Computed values

formula; symmetry; theory; field gradient Vzz (Cu) [×10²¹ V/m²]; field gradient's asymmetry (Cu); quadrupole coupling size (Cu) [MHz]; highest NQR line (Cu) [MHz]
Ga4Cu4Hf3; Immm; r²SCAN; -1.92; 0.09; 10.2; 5.11